Computed values

Formula, Symmetry, Functional, Result
AgAu6Sn2, "C2/m, No. 12", r2SCAN meta-GGA, ε_2 at 3 eV excluding the intraband (Drude) term 7.9; ε_2 at 5 eV excluding the intraband (Drude) term 5.0
MoPt4Rh4, "I4/mmm, No. 139", r2SCAN meta-GGA, ε_2 at 3 eV excluding the intraband (Drude) term 19; ε_2 at 5 eV excluding the intraband (Drude) term 4.8
B4CW6, "Pbam, No. 55", r2SCAN meta-GGA, ε_2 at 3 eV excluding the intraband (Drude) term 19; ε_2 at 5 eV excluding the intraband (Drude) term 12
BiNbZr, "I4/mmm, No. 139", r2SCAN meta-GGA, ε_2 at 3 eV excluding the intraband (Drude) term 11; ε_2 at 5 eV excluding the intraband (Drude) term 14
AlCuMg14, "P-6m2, No. 187", r2SCAN meta-GGA, ε_2 at 3 eV excluding the intraband (Drude) term 3.5; ε_2 at 5 eV excluding the intraband (Drude) term 0.72
Au6Pd5Zr, "Immm, No. 71", r2SCAN meta-GGA, ε_2 at 3 eV excluding the intraband (Drude) term 13; ε_2 at 5 eV excluding the intraband (Drude) term 6.1
AgCaGa3, "Cmcm, No. 63", r2SCAN meta-GGA, ε_2 at 0.5 eV excluding the intraband (Drude) term 65; ε_2 at 0.75 eV excluding the intraband (Drude) term 49; ε_2 at 1 eV excluding the intraband (Drude) term 37; ε_2 at 1.25 eV excluding the intraband (Drude) term 29; ε_2 at 1.5 eV excluding the intraband (Drude) term 22; ε_2 at 2 eV excluding the intraband (Drude) term 16
Ba2CuPd6Sb, "C2/m, No. 12", r2SCAN meta-GGA, ε_2 at 0.5 eV excluding the intraband (Drude) term 36; ε_2 at 0.75 eV excluding the intraband (Drude) term 23; ε_2 at 1 eV excluding the intraband (Drude) term 26; ε_2 at 1.25 eV excluding the intraband (Drude) term 23; ε_2 at 1.5 eV excluding the intraband (Drude) term 21; ε_2 at 2 eV excluding the intraband (Drude) term 19
CuTiZn, "P4/nmm, No. 129", r2SCAN meta-GGA, ε_2 at 0.5 eV excluding the intraband (Drude) term 37; ε_2 at 0.75 eV excluding the intraband (Drude) term 55; ε_2 at 1 eV excluding the intraband (Drude) term 31; ε_2 at 1.25 eV excluding the intraband (Drude) term 27; ε_2 at 1.5 eV excluding the intraband (Drude) term 34; ε_2 at 2 eV excluding the intraband (Drude) term 31
Hf4S8Y, "R-3m, No. 166", r2SCAN meta-GGA, ε_2 at 0.5 eV excluding the intraband (Drude) term 9.4; ε_2 at 0.75 eV excluding the intraband (Drude) term 7.7; ε_2 at 1 eV excluding the intraband (Drude) term 2.6; ε_2 at 1.25 eV excluding the intraband (Drude) term 0.85; ε_2 at 1.5 eV excluding the intraband (Drude) term 0.59; ε_2 at 2 eV excluding the intraband (Drude) term 1.2
Ga5In2, "C2/m, No. 12", r2SCAN meta-GGA, ε_2 at 0.5 eV excluding the intraband (Drude) term 141; ε_2 at 0.75 eV excluding the intraband (Drude) term 96; ε_2 at 1 eV excluding the intraband (Drude) term 78; ε_2 at 1.25 eV excluding the intraband (Drude) term 72; ε_2 at 1.5 eV excluding the intraband (Drude) term 55; ε_2 at 2 eV excluding the intraband (Drude) term 30
Ba3NiC4, C2/m, r2SCAN meta-GGA, ε_2 at 3 eV excluding the intraband (Drude) term 4.3; ε_2 at 5 eV excluding the intraband (Drude) term 3.9
Zr3Ta3N, Fd-3m, r2SCAN meta-GGA, ε_2 at 3 eV excluding the intraband (Drude) term 16; ε_2 at 5 eV excluding the intraband (Drude) term 9.8
palladium(II) selenide, "P42/mmc, No. 131", r2SCAN meta-GGA, ε_2 at 3 eV excluding the intraband (Drude) term 13; ε_2 at 5 eV excluding the intraband (Drude) term 6.9
Hf6In2N, "Fm-3m, No. 225", r2SCAN meta-GGA, ε_2 at 3 eV excluding the intraband (Drude) term 15; ε_2 at 5 eV excluding the intraband (Drude) term 9.1
Pd9AuSb2, P4/mmm, r2SCAN meta-GGA, ε_2 at 3 eV excluding the intraband (Drude) term 12; ε_2 at 5 eV excluding the intraband (Drude) term 6.0